orthorhombic Ca₃RhGe₃ (space group Cmcm); DFT-r2SCAN; plasma frequency 2.68 eV; rms Fermi velocity 3.55 ×10⁵ m/s; resistivity times mean free path 25.9 ×10⁻¹⁶ Ω m²; lowest plasma frequency 1.33 eV; highest plasma frequency 3.80 eV; resistivity times mean free path along best axis 12.9 ×10⁻¹⁶ Ω m²
cubic Sr₂ZrTiO₆ (space group Fm3̄m); MACE-MPA-0 (machine-learned potential); energy of formation -3.32 eV/atom
AcScIrO6 (space group P312); DFT-r2SCAN; distance to the next valence band of its spin 0.07 eV
BaPtZn (space group P63/mmc), (11-20) surface, 4.4 Å film; DFT-PBEsol; surface energy 0.68 J/m2
monoclinic ordered FeSb₁.₅As₀.₅ (space group Pm); DFT-r2SCAN; elastic constant (C11) 167 GPa; elastic constant (C12) 70.6 GPa; elastic constant (C13) 62.1 GPa; elastic constant (C22) 87.5 GPa; elastic constant (C23) 28.1 GPa; elastic constant (C33) 204 GPa
trigonal Ta₃Cr₈Al (space group P3m1); DFT-r2SCAN; reflectance (450 nm) 62 %; reflectance (550 nm) 61 %; reflectance (633 nm) 60 %; reflectance (650 nm) 60 %
glassy Al₂O₃-Y₂O₃-ZrO₂ (29.1 mol% ZrO₂ and 17.1 mol% Y₂O₃, balance Al₂O₃); DFT-r2SCAN (remark: a learned potential made the glass); static dielectric constant 13.134
orthorhombic Y₄InS₂ (space group Cmcm); r2SCAN+rVV10; electrons per atom (filled shells, Y 4d) 2.1; band centre from the Fermi level (filled shells, Y 4d) -2.45 eV; electrons per atom (filled shells, In 5s) 1.2; band centre from the Fermi level (filled shells, In 5s) -5.58 eV; electrons per atom (filled shells, In 5p) 2.6; band centre from the Fermi level (filled shells, In 5p) -1.55 eV
MnP-type RhGe(011) surface; DFT-r2SCAN; surface energy 1.34 J/m2
C14H10Cl2Cu2N4 (space group P21/c); r2SCAN+rVV10; hole mass (along c) 17 m_e
K3PbMn2Cl9 (space group P-3m1); r2SCAN+U+rVV10; sizes of spin moments (with spin-orbit coupling, Mn) 4.42 μB
Hf2GaC (space group P63/mmc); DFT-r2SCAN; highest phonon energy 79 meV
hexagonal SrScSi₄N₇ (space group P6₃mc); DFT-r2SCAN; volume 11.1 Å³/atom
tetragonal MgHgSn₂P₄ (space group I4̄), Va(P) center, under the most favorable growth conditions for the defect; r2SCAN+rVV10 with HSE06 band edges (remark: further charges may be stable); formation energy with Fermi level in mid gap 1.48 eV
trigonal Sr₉Sn₃O₂ (space group P3̄m1), Sn–Sr exchange defect, charge: 0; DFT-r2SCAN; energy to exchange two nearby atoms 4.12 eV
tetragonal BaSrCa₂Sb₂O (space group I4mm), ε_biax = -3.6% in the (001) plane, all other strains zero; SevenNet-0 (machine-learned potential) (remark: without LO-TO splitting); top optical phonon 250 cm-1